DFT results

With r²SCAN, we obtain for MnHf3N4 [I4/mmm] a worst-axis resistivity scaling figure of merit ρ_0 × λ of 17.0 ×10⁻¹⁶ Ω m².